Simulation summary

With r2SCAN, we obtain for Sc$_{2}$MgInC (scandium magnesium indium carbide) (P4/mmm) an energy above hull of 59 meV/atom, a cohesive energy of 4.47 eV/atom, a states at Fermi level of 0.50 per eV per atom, an unenhanced Sommerfeld coefficient of 5.85 mJ/(mol K²) and a density of 4.37 g/cm³.
With r2SCAN, we obtain for intermetallic CaLaAgSn (F$\bar{4}$3m) an energy above hull of 28 meV/atom, a cohesive energy of 3.66 eV/atom, a states at Fermi level of 0.33 per eV per atom, an unenhanced Sommerfeld coefficient of 3.08 mJ/(mol K²), a density of 5.97 g/cm³ and a formation energy with spin-orbit coupling of -0.630 eV/atom.